Simulation summary

compound; functional; cohesive energy per unit volume from diffusion Monte Carlo [eV/Å³]
bixbyite Y₂O₃; derived from r2SCAN and from diffusion Monte Carlo on cohesion (with LDA's fixed nodes); 0.491